First-principles data

1. Cu3KS2 in C2/m: r2SCAN unit cell volume (Z = 4) 426.5 Å³
2. SeTaTe3 in Ama2: HSE06 unit cell volume 553.2 Å³, number of formula units Z 4, volume per atom 27.66 Å³
3. Au4HfMn in P4/mmm: PBEsol unit cell volume (6 atoms) 102.8 Å³
4. AlIr4Ta3 in P4/mmm: PET-OMat-S (machine-learned potential) conventional cell volume 124.2 Å³, number of formula units Z 1
5. Ag2CuS2 in P2_1/c: vdW-DF unit cell volume 202.8 Å³, number of atoms in the cell 10
6. Ta2WZn in P4/mmm: r2SCAN unit cell volume 65.52 Å³, number of formula units Z 1, volume per atom 16.38 Å³
7. H4Ra4STe in Cmmm: MS2 conventional cell volume 536.5 Å³, number of atoms in the cell 20
8. Li2MgTl in Fm-3m: PET-MAD-S 1.6 (machine-learned potential) unit cell volume 299.9 Å³, number of formula units Z 4